Computed values

- diamond cubic Si in #227: PBE unit cell volume (8 atoms) 164.2 Å³
- Zr2AlSi in #38: r2SCAN unit cell volume (Z = 2) 150.2 Å³, volume per atom 18.78 Å³